Computed values

crystal  space group  functional  result
K3Cu3FeF12  R-3  DFT (r2SCAN)  unit cell volume (hexagonal axes, Z = 3) 774.6 Å³
ZnAs  #61  optB88-vdW  unit cell volume (16 atoms) 321.1 Å³
AgTa3Se6  #36  DFT (r2SCAN)  unit cell volume (40 atoms) 944.0 Å³
Hf2Sn2Se3S5  #8  PET-OMAD-S+D3(BJ) (machine-learned potential)  unit cell volume 526.5 Å³; number of formula units Z 2
Sr2YbNb4O8Te  #11  DFT-PBEsol  unit cell volume (32 atoms) 478.1 Å³
ScZnTlC2  #115  SevenNet-0 (machine-learned potential)  unit cell volume 81.25 Å³; number of atoms in the cell 5
SbTeI  #12  DFT (r2SCAN)  unit cell volume 453.5 Å³; number of atoms in the cell 12
AgCu2PSe4  #121  SevenNet-l3i5 (machine-learned potential)  unit cell volume 357.4 Å³; number of formula units Z 2
TlAlSe2  #140  DFT (r2SCAN)  unit cell volume 426.1 Å³; number of formula units Z 4
Na2LiAlI4  #139  DFT-PBEsol  unit cell volume (16 atoms) 502.7 Å³
In6SbAs4P  #8  RPBE  unit cell volume 759.8 Å³; number of atoms in the cell 24
ordered AlP0.5As0.5  #115  GFN1-xTB (tight binding)  unit cell volume 85.79 Å³; number of atoms in the cell 4
MnAs2F12  P-1  LDA+U  unit cell volume 171.5 Å³; number of atoms in the cell 15
MgNb2O6  #136  DFT-PBE  unit cell volume (18 atoms) 210.5 Å³
Cs2S  #164  HSE06+D3  unit cell volume 127.4 Å³; number of atoms in the cell 3
ZrCl  #166  optB86b-vdW  unit cell volume (hexagonal axes, Z = 6) 269.2 Å³; volume per atom 22.43 Å³